When CrFe3B3 [Pnma] is calculated with r2SCAN meta-GGA, the net magnetic moment is 7.94 μB per formula unit.

We ran r2SCAN meta-GGA on BaLa4Au4 [Immm] and found that its net magnetic moment is 0.00 μB per formula unit.

We ran r2SCAN meta-GGA on HfTa2C3 [P6_3mc] and found that its net magnetic moment is 0.00 μB per formula unit.

When La3Y9Sc7Ga12SbO48 [R3] is calculated with r2SCAN meta-GGA, the net magnetic moment is 0.00 μB per formula unit.

We ran r2SCAN meta-GGA on PdAl [P2_13] and found that its net magnetic moment is 0.00 μB per formula unit.

When Cs2UCl2F4 [C2/m] is calculated with r2SCAN+U, the net magnetic moment is 2.00 μB per formula unit.

When ScTaC2 [R-3m] is calculated with DFT (PBE), the net magnetic moment is 0.00 μB per formula unit.

When Ba3In2UO9 [P-3m1] is calculated with r2SCAN meta-GGA, the net magnetic moment is 0.00 μB per formula unit.

We ran HSE06 hybrid DFT on Sr2TiSiO6 [Fm-3m] and found that its net magnetic moment is 0.00 μB per formula unit.

When CdTi3N2 [P6_3/mmc] is calculated with r2SCAN meta-GGA, the net magnetic moment is 0.00 μB per formula unit.

We ran rev-vdW-DF2 on Ni2VGa [Fm-3m] and found that its net magnetic moment is 0.00 μB per formula unit.

When Zr3Te4 [P-3m1] is calculated with r2SCAN+D4, the net magnetic moment is 0.00 μB per formula unit.

When UNi2Ge2 [I4/mmm] is calculated with DFT (PBEsol), the net magnetic moment is 0.00 μB per formula unit.

When B1 AlN is calculated with r2SCAN meta-GGA, the net magnetic moment is 0.00 μB per formula unit.

When gamma-MnO(OH) [P2_1/c] is calculated with r2SCAN+U, the net magnetic moment is 4.0 μB per formula unit.

When 3R-WS2 [R3m] is calculated with r2SCAN+D4, the net magnetic moment is 0.00 μB per formula unit.